First-principles data

Compound; Symmetry; Method; Reflectance (450 nm) [%]; Reflectance (550 nm) [%]; Reflectance (633 nm) [%]; Reflectance (650 nm) [%]
hexagonal SrMgCu; P6̄2m; r2SCAN; 53; 68; 73; 74
hexagonal TiNi₄Pt; P6/mmm; r2SCAN; 62; 65; 66; 65
Mg2ZrGa; P4/mmm; r2SCAN; 48; 50; 51; 52
orthorhombic ScFe₂Al₁₀; Cmcm; r2SCAN; 58; 58; 59; 60